Computed values

AlCOSc (P3m1), carriers: holes by HSE06 with spin-orbit coupling where it matters, averaged at 300 K, over all directions => direction-averaged hole mass from HSE06 0.80 m_0
chalcopyrite AlCuTe2 by HSE06 with spin-orbit coupling where it matters, averaged at 300 K, over all directions => direction-averaged hole mass from HSE06 0.50 m_0
HgAl2Te4 (I-4), carriers: both by HSE06 with spin-orbit coupling where it matters, averaged at 300 K => direction-averaged hole mass from HSE06 0.50 m_0